{"compound": "orthorhombic PtTmGe2", "space_group": "Immm", "method": "r2SCAN", "remark": "4f levels left out", "energy above hull [meV/atom]": 38, "states at Fermi level [per eV per atom]": 0.26, "unenhanced Sommerfeld coefficient [mJ/(mol K²)]": 2.48, "density [g/cm³]": 11.2, "formation energy with spin-orbit coupling [eV/atom]": -0.879}